{"formula": "Au3Hf5", "sg": "P4/mmm", "xc": "r2SCAN", "min. optical phonon freq. at Γ (imag. as negative) [1/cm]": 41.32}
{"formula": "WO3", "sg": "P4/nmm", "case": "+3% shear strain between [001] and [110]", "xc": "optB88-vdW", "min. optical phonon freq. at Γ (imag. as negative) [1/cm]": -239.7}
{"formula": "AlZn2CuLa", "sg": "Imm2", "xc": "PET-OMat-S (machine-learned potential)", "min. optical phonon freq. at Γ (imag. as negative) [1/cm]": 87.70}
{"formula": "VW3C2Si2", "sg": "P3m1", "xc": "PET-OMat-S (machine-learned potential)", "min. optical phonon freq. at Γ (imag. as negative) [1/cm]": 70.72}
{"formula": "Ag3SO4F", "sg": "P-43m", "case": "uniaxially strained by -1% along [110]", "xc": "r2SCAN", "min. optical phonon freq. at Γ (imag. as negative) [1/cm]": 26.74}
{"formula": "CdBe5S5Se", "sg": "P3m1", "xc": "PBEsol", "min. optical phonon freq. at Γ (imag. as negative) [1/cm]": 46.49, "average electronic part of the relative permittivity": 5.784, "mean long-wavelength refractive index": 2.405, "birefringence Δn (ne − no)": 0.077}
{"formula": "MgCd3Se4", "sg": "P3m1", "xc": "PBEsol", "min. optical phonon freq. at Γ (imag. as negative) [1/cm]": 27.99, "isotropic average of the lattice thermal conductivity tensor at 300 K [W m⁻¹ K⁻¹]": 5.486, "basal-plane (⊥ c) lattice thermal conductivity at T = 300 K [W m⁻¹ K⁻¹]": 5.985, "c-axis component of the lattice thermal conductivity tensor at 300 K [W m⁻¹ K⁻¹]": 4.489, "average κL at 300 K (isotopically pure) [W m⁻¹ K⁻¹]": 5.610}
{"formula": "infinite-layer CuSrO2", "case": "(001) in-plane biaxial strain of +1.6%, no out-of-plane cell relaxation", "xc": "HSE06", "min. optical phonon freq. at Γ (imag. as negative) [1/cm]": 140.3}
{"formula": "In2EuO4I", "sg": "P4/mmm", "xc": "r2SCAN", "min. optical phonon freq. at Γ (imag. as negative) [1/cm]": -61.33}
{"formula": "perovskite RuYO3", "case": "(010) biaxial strain, ε = +1.6%", "xc": "PBEsol", "min. optical phonon freq. at Γ (imag. as negative) [1/cm]": 87.90}
{"formula": "RaLi2SiSe4", "sg": "I-42m", "xc": "r2SCAN", "min. optical phonon freq. at Γ (imag. as negative) [1/cm]": 57.26, "average electronic part of the relative permittivity": 4.749, "mean long-wavelength refractive index": 2.179, "birefringence Δn (ne − no)": 0.010}
{"formula": "ordered Cd0.6Hg0.4S0.2Se0.8", "sg": "R3m", "xc": "PET-OMAD-S (machine-learned potential)", "min. optical phonon freq. at Γ (imag. as negative) [1/cm]": 18.74}
{"formula": "PdV2C", "sg": "R3m", "xc": "r2SCAN", "min. optical phonon freq. at Γ (imag. as negative) [1/cm]": 107.9}
{"formula": "BiSr2Br2", "sg": "I4/mmm", "xc": "SevenNet-0 (machine-learned potential)", "min. optical phonon freq. at Γ (imag. as negative) [1/cm]": 45.29}
{"formula": "Au3Hf2Mg", "sg": "P4/mmm", "case": "at p = 5 GPa", "xc": "PBEsol", "min. optical phonon freq. at Γ (imag. as negative) [1/cm]": 58.97}
{"formula": "Ag2HgSiSe4", "sg": "I-42m", "case": "+6.75% shear strain between [110] and [001]", "xc": "PET-MAD-S 1.6 (machine-learned potential)", "min. optical phonon freq. at Γ (imag. as negative) [1/cm]": 17.18}
{"formula": "Sn2TiSe6", "sg": "C2/m", "xc": "r2SCAN+rVV10", "min. optical phonon freq. at Γ (imag. as negative) [1/cm]": -109.8}
{"formula": "Pd5Ti3", "sg": "P4/mmm", "case": "(110) in-plane biaxial strain of +1.6%, no out-of-plane cell relaxation", "xc": "PET-MAD-S 1.6 (machine-learned potential)", "min. optical phonon freq. at Γ (imag. as negative) [1/cm]": 56.50}
{"formula": "Cd3STe2", "sg": "Imm2", "case": "(001) biaxial strain, ε = -1%", "xc": "AM05", "min. optical phonon freq. at Γ (imag. as negative) [1/cm]": 33.99}
{"formula": "10H-ZnS", "xc": "r2SCAN+D3(BJ)-ATM", "min. optical phonon freq. at Γ (imag. as negative) [1/cm]": 27.79, "average electronic part of the relative permittivity": 5.424, "mean long-wavelength refractive index": 2.329, "birefringence Δn (ne − no)": 0.005, "expt.": "ZnS (phase not stated): refractive index 2.356 (298 K); ZnS (wurtzite, P63mc): size of the birefringence 0.02; ZnS (zincblende, F-43m): electronic permittivity 5.35"}
{"formula": "In2CoPd6", "sg": "C2/m", "xc": "PET-OMat-S (machine-learned potential)", "min. optical phonon freq. at Γ (imag. as negative) [1/cm]": 50.59}
{"formula": "BaSrPtI", "sg": "P21/m", "xc": "MACE-MPA-0 (machine-learned potential)", "min. optical phonon freq. at Γ (imag. as negative) [1/cm]": 34.19}
{"formula": "Ag3Ni3O4", "sg": "R-3m", "xc": "r2SCAN", "min. optical phonon freq. at Γ (imag. as negative) [1/cm]": 51.64}
{"formula": "In3HgBa", "sg": "I-4m2", "xc": "MACE-MPA-0 (machine-learned potential)", "min. optical phonon freq. at Γ (imag. as negative) [1/cm]": 17.48}